{"compound": "orthorhombic BaPr2NiO5", "space_group": "Immm, No. 71", "system": "(010)-oriented surface, terminated by 2 O, with BaPr2NiO beneath", "method": "r²SCAN+U", "Δz of surface O (positive away from the slab center) [Å]": -0.58}
{"compound": "triclinic BiAuCl6", "space_group": "P-1, No. 2", "system": "(101)-oriented surface, terminated by Cl (out of 4 Cl), with Cl, Cl, 3 Cl (out of 4 Cl) and Cl beneath", "method": "r²SCAN+rVV10", "Δz of surface Cl (positive away from the slab center) [Å]": 0.21}
{"compound": "Ge2TeSe", "space_group": "R-3m", "system": "(10-14) surface, ending in Ge2TeSe over Ge2TeSe", "method": "r2SCAN meta-GGA", "Δz of surface Ge (positive away from the slab center) [Å]": -0.10, "Δz of surface Te (positive away from the slab center) [Å]": 0.13, "Δz of surface Se (positive away from the slab center) [Å]": -0.02}
{"compound": "orthorhombic ordered Na0.5Li1.5Ge", "space_group": "Pnma, No. 62", "system": "(100)-oriented surface, Na-terminated, with Li beneath", "method": "r2SCAN meta-GGA", "Δz of surface Na (positive away from the slab center) [Å]": -0.33}
{"compound": "SrFe(PO4)F2", "space_group": "P21/c", "system": "(001) surface, ending in O over O (out of SrPO), F, SrP (out of SrPO) and O2F", "method": "r²SCAN+U", "Δz of surface O (positive away from the slab center) [Å]": -0.53}
{"compound": "Heusler Rh2CuSn", "system": "(111)-oriented surface, terminated by a half-occupied layer of Cu, with Rh beneath", "method": "r2SCAN meta-GGA", "Δz of surface Cu (positive away from the slab center) [Å]": -0.20}
{"compound": "monoclinic (H3O)2ZrF6", "space_group": "C2/c, No. 15", "system": "(11-2)-oriented surface, F-terminated, with H beneath", "method": "r²SCAN+rVV10", "Δz of surface F (positive away from the slab center) [Å]": 0.08}
{"compound": "tetragonal AgIn2SbTe2", "space_group": "I-4m2, No. 119", "system": "(116)-oriented surface, AgIn2SbTe2-terminated, with AgIn2SbTe2 beneath", "method": "r²SCAN+rVV10", "Δz of surface In (positive away from the slab center) [Å]": -0.63, "Δz of surface Ag (positive away from the slab center) [Å]": -0.69, "Δz of surface Sb (positive away from the slab center) [Å]": 0.28}
{"compound": "CuSn2Sb3", "space_group": "Cc", "system": "(010) surface, ending in Sn over Sb", "method": "r²SCAN+rVV10", "Δz of surface Sn (positive away from the slab center) [Å]": -1.47}
{"compound": "PdRhO2", "space_group": "R-3m", "system": "(01-12) surface, ending in O over PdRh", "method": "r2SCAN meta-GGA", "Δz of surface O (positive away from the slab center) [Å]": -0.06}
{"compound": "tetragonal GaAlTeO6", "space_group": "P4_2nm, No. 102", "system": "(110)-oriented surface, terminated by 3 O, with Ga2Al2Te2O6 beneath", "method": "r2SCAN meta-GGA", "Δz of surface O (positive away from the slab center) [Å]": 0.06}
{"compound": "orthorhombic MnVSbO6", "space_group": "Pbcn, No. 60", "system": "(010)-oriented surface, terminated by 2 O, with Mn beneath", "method": "r²SCAN+U", "Δz of surface O (positive away from the slab center) [Å]": 0.01}
{"compound": "orthorhombic MnAlF5", "space_group": "Cmcm, No. 63", "system": "(001)-oriented surface, terminated by a half-occupied layer of AlF, with 2 F beneath", "method": "r²SCAN+U", "Δz of surface Al (positive away from the slab center) [Å]": -0.47, "Δz of surface F (positive away from the slab center) [Å]": 1.11}
{"compound": "cubic TiFe4Sn", "space_group": "F-43m, No. 216", "system": "(110)-oriented surface, terminated by a half-occupied layer of Fe, with TiFe2Sn beneath", "method": "r2SCAN meta-GGA", "Δz of surface Fe (positive away from the slab center) [Å]": -0.09}
{"compound": "Bi8Te3", "space_group": "R-3m", "system": "(10-11) surface, ending in Te over Bi, Bi and Bi", "method": "r²SCAN+rVV10", "Δz of surface Te (positive away from the slab center) [Å]": -0.20}
{"compound": "rhombohedral CaCN2", "space_group": "R-3m, No. 166", "system": "(01-12)-oriented surface, N-terminated, with CaC beneath", "method": "r2SCAN meta-GGA", "Δz of surface N (positive away from the slab center) [Å]": -0.19}
{"compound": "orthorhombic LaPtZn3", "space_group": "Cmcm, No. 63", "system": "(101)-oriented surface, Zn-terminated, with LaPtZn beneath", "method": "r2SCAN meta-GGA", "Δz of surface Zn (positive away from the slab center) [Å]": 0.01}
{"compound": "HgIn4P4S", "space_group": "R3m", "system": "(11-20) surface, ending in HgIn4P4S over HgIn4P4S", "method": "r²SCAN+rVV10", "Δz of surface In (positive away from the slab center) [Å]": -0.43, "Δz of surface P (positive away from the slab center) [Å]": 0.25, "Δz of surface Hg (positive away from the slab center) [Å]": -0.65, "Δz of surface S (positive away from the slab center) [Å]": 0.08}
{"compound": "hexagonal CaCuBi", "space_group": "P6_3/mmc, No. 194", "system": "(10-10)-oriented surface, terminated by Cu (out of CuBi), with Bi (out of CuBi) and 2 Ca beneath", "method": "r²SCAN+rVV10", "Δz of surface Cu (positive away from the slab center) [Å]": -0.35}
{"compound": "orthorhombic MnRhSi", "space_group": "Pnma, No. 62", "system": "(100)-oriented surface, Mn-terminated, with Rh beneath", "method": "r2SCAN meta-GGA", "Δz of surface Mn (positive away from the slab center) [Å]": -0.21}
{"compound": "CoPt4", "space_group": "I4/mmm", "system": "(001) surface, ending in Pt over Pt and Co", "method": "r2SCAN meta-GGA", "Δz of surface Pt (positive away from the slab center) [Å]": -0.06}
{"compound": "Sr2Mg(BO3)2", "space_group": "C2/m", "system": "(001) surface, ending in Sr over 2 O", "method": "r2SCAN meta-GGA", "Δz of surface Sr (positive away from the slab center) [Å]": -0.14}
{"compound": "hexagonal NaSm3SiS7", "space_group": "P6_3, No. 173", "system": "(10-10)-oriented surface, terminated by a half-occupied layer of Na, with S beneath", "method": "r2SCAN meta-GGA", "Δz of surface Na (positive away from the slab center) [Å]": 0.23}
{"compound": "monoclinic Mg3Ta2O8", "space_group": "C2/c, No. 15", "system": "(001)-oriented surface, Mg-terminated, with O beneath", "method": "r2SCAN meta-GGA", "Δz of surface Mg (positive away from the slab center) [Å]": -1.03}
{"compound": "MnFe2AuN", "space_group": "P4/mmm", "system": "(101) surface, ending in half a plane of MnFe over FeAuN", "method": "r2SCAN meta-GGA", "Δz of surface Mn (positive away from the slab center) [Å]": -0.20, "Δz of surface Fe (positive away from the slab center) [Å]": -0.27}
{"compound": "tetragonal K3Cu2F7", "space_group": "I4/mmm, No. 139", "system": "(001)-oriented surface, F-terminated, with K beneath", "method": "r2SCAN meta-GGA", "Δz of surface F (positive away from the slab center) [Å]": -0.01}
{"compound": "monoclinic MoSb2S", "space_group": "C2/m, No. 12", "system": "(401)-oriented surface, SbS-terminated, with Mo beneath", "method": "r2SCAN meta-GGA", "Δz of surface S (positive away from the slab center) [Å]": 0.03, "Δz of surface Sb (positive away from the slab center) [Å]": 0.17}
{"compound": "triclinic Ba5Mo2N7", "space_group": "P-1, No. 2", "system": "(010)-oriented surface, Ba-terminated, with N beneath", "method": "r2SCAN meta-GGA", "remark": "The ionisation energy lies outside the usual range, so it may be wrong", "Δz of surface Ba (positive away from the slab center) [Å]": -0.20}
{"compound": "rhombohedral Cr2S3", "system": "(11-26)-oriented surface, terminated by 3 S, with Cr beneath", "method": "r2SCAN meta-GGA", "Δz of surface S (positive away from the slab center) [Å]": 0.01}
{"compound": "monoclinic LiCaGaN2", "space_group": "P2_1/c, No. 14", "system": "(010)-oriented surface, CaGaN-terminated, with LiN beneath", "method": "r2SCAN meta-GGA", "Δz of surface Ca (positive away from the slab center) [Å]": -0.04, "Δz of surface N (positive away from the slab center) [Å]": -0.11, "Δz of surface Ga (positive away from the slab center) [Å]": -0.26}
{"compound": "monoclinic BiN2F3", "space_group": "P2_1/m, No. 11", "system": "(001)-oriented surface, N-terminated, with N beneath", "method": "r²SCAN+rVV10", "Δz of surface N (positive away from the slab center) [Å]": 0.34}
{"compound": "hexagonal Bi2Si3O9", "space_group": "P6_3/m, No. 176", "system": "(0001)-oriented surface, Bi-terminated, with 3 O beneath", "method": "r2SCAN meta-GGA", "Δz of surface Bi (positive away from the slab center) [Å]": -0.23}